Compound & Space group & System & Functional & Result \\
\hline
Ruddlesden-Popper Ba$_{2}$ZrO$_{4}$ & - & - & DFT-r2SCAN & Fröhlich polaron constant α of conduction electrons 2.77; E$_{b}$ (electron polaron) 174 meV; Fröhlich polaron coupling constant for holes 4.58; polaron binding energy E$_{p}$ (holes) 293 meV; mean longitudinal optical phonon energy 60 meV \\
V2PdC & R-3m & (10-14) surface, ending in V over PdC & DFT-r2SCAN & outward relaxation of surface V atoms relative to the slab center -0.21 Å \\
Sc$_{3}$Hf$_{4}$ & P6$_{3}$/m, No. 176 & - & DFT-r2SCAN & N(E$_{F}$) with SOC 1.06 per eV per atom; cohesive energy with SOC 5.15 eV atom⁻¹ \\
Pnma GeSe(100) on P42/mnm MgF2(100) & - & - & r²SCAN+rVV10 with HSE06 band edges & valence-band offset (GeSe minus MgF$_{2}$) 6.65 eV; conduction-band offset (GeSe minus MgF$_{2}$) -1.65 eV \\
V$_{3}$OF$_{5}$ & C2/m, No. 12 & at 300 K & r²SCAN+U & lattice thermal conductivity κ$_{L}$ 9.4 W/mK; monoisotopic lattice thermal conductivity 9.4 W/mK; lattice thermal conductivity at a crystallite size of 100 nm 7.0 W/mK; thermal diffusivity due to phonons 3.3 mm²/s; isochoric volumetric heat capacity 2.88 MJ/(m³ K); anharmonic linewidth/frequency (heat-capacity-weighted, %) 1.5 \\
Bi$_{2}$P$_{2}$Te$_{4}$I$_{3}$Br & Cm, No. 8 & - & DFT (LDA) & mean atomic volume 32.0 Å^3/atom \\
bixbyite In$_{2}$O$_{3}$ & Ia$\bar{3}$, No. 206 & Ta$_\text{i}$ & DFT-HSE06 & (+5/+4) thermodynamic transition level above the valence band edge 1.93 eV; (+5/+4) thermodynamic transition level below the conduction band edge 0.66 eV \\
Mg4Pd2Ag3 & P-3m1 & - & DFT-r2SCAN & imaginary dielectric function ε$_{2}$ (interband only) at 0.5 eV 52; imaginary dielectric function ε$_{2}$ (interband only) at 0.75 eV 19; imaginary dielectric function ε$_{2}$ (interband only) at 1 eV 8.3; imaginary dielectric function ε$_{2}$ (interband only) at 1.25 eV 4.6; imaginary dielectric function ε$_{2}$ (interband only) at 1.5 eV 3.1; imaginary dielectric function ε$_{2}$ (interband only) at 2 eV 2.0 \\